r2SCAN+rVV10 predicts that CsAlP2S7 [C2] has a nearest-neighbour P–S distance of 2.02 Å, a nearest-neighbour Al–S distance of 2.41 Å and a nearest-neighbour Cs–S distance of 3.51 Å. r2SCAN+rVV10 predicts that TlCuPaTe3 [Cmcm] has a nearest-neighbour Cu–Te distance of 2.63 Å, a nearest-neighbour Pa–Te distance of 3.05 Å and a nearest-neighbour Tl–Te distance of 3.46 Å. r²SCAN predicts that TiTa8 [I4/mmm] has a shortest Ta–Ta distance of 2.84 Å and a nearest-neighbour Ti–Ta distance of 2.86 Å. r²SCAN predicts that intermetallic Ni2RhPd [I4/mmm] has a nearest-neighbour Ni–Pd distance of 2.60 Å and a nearest-neighbour Ni–Rh distance of 2.60 Å. r²SCAN predicts that V8Al3 [C2/m] has a shortest V–V distance of 2.48 Å and a shortest Al–Al distance of 2.57 Å. r²SCAN gives the yttrium palladium arsenide Y3Pd4As4 [Immm] a nearest-neighbour Pd–As distance of 2.51 Å and a nearest-neighbour Y–As distance of 2.98 Å. r2SCAN+rVV10 predicts that the sodium calcium arsenide NaCaAs [F-43m] has a nearest-neighbour Ca–As distance of 2.98 Å and a nearest-neighbour Na–As distance of 2.98 Å. r²SCAN predicts that Sc5Cu3 [P4/mmm] has a nearest-neighbour Sc–Cu distance of 2.79 Å. r²SCAN gives intermetallic LiY4Ru3 [P4/mmm] a nearest-neighbour Y–Ru distance of 2.93 Å and a nearest-neighbour Li–Y distance of 3.02 Å. r2SCAN+U predicts that the manganese chromium vanadium oxide MnCrV4O12 [P1] has a nearest-neighbour V–O distance of 1.64 Å, a nearest-neighbour Cr–O distance of 1.97 Å and a nearest-neighbour Mn–O distance of 2.03 Å. r2SCAN+U predicts that the francium europium chromium fluoride FrEu2Cr2F11 [I4/mmm] has a nearest-neighbour Cr–F distance of 1.90 Å, a nearest-neighbour Eu–F distance of 2.63 Å and a nearest-neighbour Fr–F distance of 3.08 Å. r²SCAN predicts that intermetallic La3Mg4Sn4 [Immm] has a nearest-neighbour Mg–Sn distance of 2.85 Å and a nearest-neighbour La–Sn distance of 3.32 Å. r2SCAN+rVV10 gives beta-Zn2(SeO3)Cl2 a nearest-neighbour Se–O distance of 1.71 Å, a nearest-neighbour Zn–O distance of 1.97 Å and a nearest-neighbour Zn–Cl distance of 2.21 Å. r²SCAN predicts that intermetallic Sr2Au4Zn3In [P-4m2] has a nearest-neighbour Au–Zn distance of 2.54 Å, a nearest-neighbour Au–In distance of 2.74 Å and a nearest-neighbour Sr–Au distance of 3.39 Å. r²SCAN gives Na2BeGeS4 [I-4] a nearest-neighbour Be–S distance of 2.12 Å, a nearest-neighbour Ge–S distance of 2.23 Å and a nearest-neighbour Na–S distance of 2.76 Å. r²SCAN gives TaNb6Pd [Pm-3] a shortest Nb–Nb distance of 2.61 Å, a nearest-neighbour Nb–Pd distance of 2.92 Å and a nearest-neighbour Ta–Nb distance of 2.92 Å. r2SCAN+rVV10 gives the cesium thallium oxide CsTlO [C2/m] a nearest-neighbour Tl–O distance of 2.32 Å and a nearest-neighbour Cs–O distance of 2.95 Å. r²SCAN gives BaHg2(BO3)2 [P-1] a nearest-neighbour B–O distance of 1.34 Å, a nearest-neighbour Hg–O distance of 2.09 Å and a nearest-neighbour Ba–O distance of 2.63 Å. r²SCAN gives Y2NiSb [Amm2] a nearest-neighbour Ni–Sb distance of 2.72 Å and a nearest-neighbour Y–Ni distance of 2.87 Å. r²SCAN predicts that strontium magnesium diphosphate [P2_1/c] has a nearest-neighbour P–O distance of 1.51 Å, a nearest-neighbour Mg–O distance of 1.98 Å and a nearest-neighbour Sr–O distance of 2.52 Å. r²SCAN gives Y2Ga2GeSi [Amm2] a nearest-neighbour Ga–Si distance of 2.69 Å, a nearest-neighbour Ga–Ge distance of 2.76 Å, a nearest-neighbour Y–Si distance of 2.94 Å and a nearest-neighbour Y–Ge distance of 2.95 Å. r²SCAN gives Sc2Ni17C3 [R-3m] a nearest-neighbour Ni–C distance of 1.79 Å, a shortest Ni–Ni distance of 2.37 Å and a nearest-neighbour Sc–C distance of 2.40 Å. r2SCAN+rVV10 gives C5H5BrN2 [P2_1/c] a nearest-neighbour H–N distance of 1.01 Å, a nearest-neighbour C–H distance of 1.08 Å, a nearest-neighbour C–N distance of 1.33 Å, a shortest C–C distance of 1.37 Å and a nearest-neighbour C–Br distance of 1.90 Å. r2SCAN+rVV10 predicts that Ba7P3N [Cmcm] has a nearest-neighbour Ba–N distance of 2.71 Å and a nearest-neighbour Ba–P distance of 3.07 Å. r2SCAN+rVV10 gives PaSeCl2 [P2_1/m] a nearest-neighbour Pa–Cl distance of 2.53 Å and a nearest-neighbour Pa–Se distance of 2.86 Å. r2SCAN+rVV10 predicts that C18H38N4O8 [P-1] has a nearest-neighbour H–O distance of 0.98 Å, a nearest-neighbour H–N distance of 1.02 Å, a nearest-neighbour C–H distance of 1.09 Å and a nearest-neighbour C–O distance of 1.24 Å. r2SCAN+rVV10 predicts that LaYAsTe [R3m] has a nearest-neighbour Y–As distance of 2.89 Å, a nearest-neighbour La–As distance of 3.02 Å and a nearest-neighbour Y–Te distance of 3.13 Å. r²SCAN gives RbTmP4O12 [P2_1/c] a nearest-neighbour P–O distance of 1.48 Å, a nearest-neighbour Tm–O distance of 2.25 Å and a nearest-neighbour Rb–O distance of 2.91 Å. r²SCAN predicts that the lanthanum yttrium copper silicide LaYCuSi3 [Fmmm] has a nearest-neighbour Cu–Si distance of 2.28 Å, a nearest-neighbour Y–Si distance of 3.12 Å and a nearest-neighbour La–Si distance of 3.16 Å. r²SCAN predicts that intermetallic Cr2CoPt8 [C2/m] has a nearest-neighbour Cr–Pt distance of 2.67 Å and a nearest-neighbour Co–Pt distance of 2.70 Å. r²SCAN gives La4CuSn8 [Pmm2] a nearest-neighbour Cu–Sn distance of 2.55 Å, a shortest Sn–Sn distance of 2.88 Å and a nearest-neighbour La–Sn distance of 3.30 Å. r²SCAN predicts that the cerium silver vanadium oxide CeAgVO5 [C2/c] has a nearest-neighbour V–O distance of 1.70 Å, a nearest-neighbour Ce–O distance of 2.15 Å and a nearest-neighbour Ag–O distance of 2.17 Å.